At the HSE06, as a correction to r2SCAN+rVV10 level, the (110) facet of SbO(PO4) in C2/c shows a surface ionization energy (HSE06) of 12.19 eV and a surface hybrid-functional (HSE06) electron affinity at the most stable facet of 7.29 eV.